First-principles data

Formula & Symmetry & System & Theory & Remark & Result & experiment \\
\hline
Cu2MgSiSeS3 & Cm & - & DFT (r2SCAN) & - & heat capacity at constant volume (50 K) 48.0 J/(mol K); heat capacity at constant volume (100 K) 100.0 J/(mol K); heat capacity at constant volume (200 K) 155.2 J/(mol K); heat capacity at constant volume (298 K) 176.0 J/(mol K); heat capacity at constant volume (600 K) 192.8 J/(mol K); heat capacity at constant volume (1000 K) 196.8 J/(mol K) & - \\
Hf2NbFe & P-3m1 & - & PET-OMat, harmonic, at constant volume, on a structure that the potential relaxed and DFT didn't & - & constant-volume heat capacity CV at 298 K (MLIP, harmonic approximation) 95.6 J/(mol K) & - \\
amorphous As7S69Se24 & - & - & r²SCAN+rVV10 & a learned potential made the glass & vibrational entropy at 300 K 4.35 k_B per atom; E_ZPE 37.4 meV per atom & - \\
ZrPdAg & I4mm, no. 107 & - & PBEsol+DMFT & - & Sommerfeld parameter γ 3.300 mJ/(mol K²) & - \\
YNiSi & P-6m2, no. 187 & - & PBEsol+DMFT & - & Sommerfeld parameter γ 6.093 mJ/(mol K²) & - \\
Ca₂NiRuSn₄ & Amm2, no. 38 & - & DFT (r2SCAN) & - & energy above the convex hull 5 meV per atom; E_coh 3.98 eV/atom; DOS at the Fermi level 0.37 per eV per atom; bare Sommerfeld coefficient 6.96 mJ/(mol K²); mass density 6.80 g/cm³; formation energy with SOC -0.463 eV/atom & - \\
L12 TiAl₃ & - & +3% shear deformation between [110] and [001] & PBEsol+DMFT & - & Sommerfeld parameter γ 6.000 mJ/(mol K²) & - \\
ErNiAl₄ & Cmcm, no. 63 & - & r²SCAN+DMFT at 600 K with a fixed double counting & 4f levels left out & magnetic-ion share of the DMFT DOS at the gap edge where that share is smaller (0 if gapless or if a wide band sets the gap) 0.00 %; electronic heat capacity coefficient by DMFT 3.90 mJ/(mol K²) & - \\
InAl₂P₂Sb & Cm, no. 8 & - & DFT (r2SCAN) & - & minimum optical phonon frequency ω_min at the Γ point (imaginary modes negative) 71.99 1/cm; αV/3 (300 K) 3.970 ppm/°C; Grüneisen constant γ at 300 K 0.571; molar heat capacity at constant pressure and 300 K 131.94 J/(mol K); S at 298.15 K 169.74 J/(mol K) & - \\
Rh₃Ir & P6₃/mmc, no. 194 & - & PBEsol+DMFT & - & Sommerfeld parameter γ 15.068 mJ/(mol K²) & - \\
WB & Cmcm & - & r²SCAN, harmonic, at constant volume & - & harmonic vibrational heat capacity at 298 K calculated with r2SCAN 37.6 J/(mol K) & WB (I41/amd): heat capacity = 33.52 J/(mol K) (298.16 K) \\
Au2Ni3 & I4/mmm & at 3 GPa & PBEsol+DMFT & - & Sommerfeld parameter γ 52.20 mJ/(mol K²) & - \\
Y₃BiS₂ & P-3m1, no. 164 & - & DFT (r2SCAN) & - & energy above the convex hull 67 meV per atom; E_coh 5.24 eV/atom; DOS at the Fermi level 0.35 per eV per atom; bare Sommerfeld coefficient 4.92 mJ/(mol K²); mass density 6.16 g/cm³; formation energy with SOC -1.811 eV/atom & - \\
Ba₃Au & Cmcm, no. 63 & - & r²SCAN+rVV10 & - & energy above the convex hull 8 meV per atom; E_coh 3.01 eV/atom; DOS at the Fermi level 0.90 per eV per atom; bare Sommerfeld coefficient 8.48 mJ/(mol K²); mass density 5.45 g/cm³; formation energy with SOC -0.390 eV/atom & - \\
ScRh₅Al₄ & P4/mmm, no. 123 & - & DFT (r2SCAN) & - & energy above the convex hull 36 meV per atom; E_coh 5.69 eV/atom; DOS at the Fermi level 0.28 per eV per atom; bare Sommerfeld coefficient 6.5 mJ/(mol K²); mass density 8.00 g/cm³ & - \\
Nb₂TiMo & Cmm2, no. 35 & constrained to the Nb₂WMo lattice & PBEsol+DMFT & - & Sommerfeld parameter γ 14.964 mJ/(mol K²) & - \\